At the MS2 level, cubic Ag1 H6 Rh1 Sr1 (F-43m) shows a unit cell volume of 376.5 Å³, a number of atoms in the cell of 36 and a volume per atom of 10.46 Å³.

According to SevenNet-0 (machine-learned potential), trigonal C1 Cr2 N2 Nb1 (P3m1) has a unit cell volume (Z = 1) of 57.82 Å³ and a volume per atom of 9.636 Å³.

According to DFT (PBEsol), cubic Ba1 O3 Ta1 (Pm-3m) has a unit cell volume of 68.06 Å³ and a number of atoms in the cell of 5.

According to WC, Sn2SSe (I41/amd) has a unit cell volume of 399.6 Å³ and a number of formula units Z of 4.

According to DFT (PBEsol), YAu2Si2 (I4/mmm) has a unit cell volume (10 atoms) of 180.1 Å³.

According to HSE06 hybrid DFT, CdLa2 (Cmcm) has a unit cell volume of 403.2 Å³, a number of formula units Z of 4 and a volume per atom of 33.60 Å³.

According to r2SCAN meta-GGA, rhombohedral As1 Ca2 (R-3m) has a unit cell volume (hexagonal axes, 9 atoms) of 332.5 Å³.

At the MACE-MPA-0+D3(BJ) (machine-learned potential) level, rhombohedral Bi1 Cs6 Sb1 Te6 (R3m) shows a unit cell volume (hexagonal axes, Z = 3) of 1978 Å³.

At the mBEEF level, hexagonal C1 Sb1 Ti2 (P63/mmc) shows a unit cell volume of 116.9 Å³ and a number of formula units Z of 2.

At the DFT (PBEsol) level, orthorhombic Mn4 Ni1 Pd1 (Amm2) shows a unit cell volume of 132.4 Å³ and a number of atoms in the cell of 12.

According to SevenNet-l3i5 (machine-learned potential), triclinic Al1 Cu2 S3 Se1 Tl1 (P1) has a unit cell volume of 172.3 Å³ and a number of atoms in the cell of 8.

According to WC, rhombohedral perovskite KNbO3 has a unit cell volume (hexagonal axes, Z = 3) of 192.3 Å³.

At the PET-OMat-S+D3(BJ) (machine-learned potential) level, monoclinic Al1 Ga2 Li3 S6 (C2) shows a unit cell volume of 445.5 Å³, a number of atoms in the cell of 24 and a volume per atom of 18.56 Å³.

According to r2SCAN meta-GGA, GaSe (P63/mmc) has a unit cell volume of 98.75 Å³ and a number of atoms in the cell of 4.

According to DFT (PBEsol), Cu6SnSi (Pmm2) has a unit cell volume (8 atoms) of 102.0 Å³ and a volume per atom of 12.75 Å³.

According to r2SCAN meta-GGA, monoclinic ordered YSn0.25Ge0.75 (Cm) has a unit cell volume of 383.5 Å³, a number of atoms in the cell of 16 and a volume per atom of 23.97 Å³.

According to r2SCAN meta-GGA, B-Gd2O3 has a unit cell volume of 434.1 Å³, a number of atoms in the cell of 30 and a volume per atom of 14.47 Å³.

According to PET-OMat-S (machine-learned potential), TaV2Ru (F-43m) has a unit cell volume (Z = 4) of 233.9 Å³.

According to r2SCAN meta-GGA, monoclinic Fr1 In1 O8 S2 (C2/m) has a unit cell volume (24 atoms) of 401.3 Å³.

At the PET-MAD-S 1.6 (machine-learned potential) level, TiNbAlC (P63mc) shows a unit cell volume of 112.9 Å³ and a number of formula units Z of 2.

At the PET-OMat-S (machine-learned potential) level, NaLi2LaBi2 (P-3m1) shows a unit cell volume (Z = 1) of 157.7 Å³.

According to BLYP, tetragonal H1 Li1 O1 (P4/nmm) has a unit cell volume of 64.14 Å³ and a number of formula units Z of 2.

According to r2SCAN meta-GGA, Al7PAs6 (R3m) has a unit cell volume (hexagonal axes) of 946.5 Å³, a number of formula units Z of 3 and a volume per atom of 22.54 Å³.

According to r2SCAN meta-GGA, monoclinic C5 Hf2 Nb1 Ta1 W1 (Cm) has a unit cell volume (Z = 2) of 228.8 Å³.